1. Mg2Sc2Co (I4/mmm), (001) surface, 10.0 Å film: PBEsol+DMFT electronic heat capacity coefficient γ 9.585 mJ/(mol K²)
2. paramontroseite O$_2$V: PBEsol+DMFT electronic heat capacity coefficient γ 27.483 mJ/(mol K²)
3. B$_2$Cr (No. 166): PBEsol+DMFT electronic heat capacity coefficient γ 3.528 mJ/(mol K²) [measured: B2Cr (P6/mmm): Sommerfeld coefficient 13.59 mJ/(mol K²)]
4. N$_3$NbTiZr (No. 44): PBEsol+DMFT electronic heat capacity coefficient γ 5.862 mJ/(mol K²)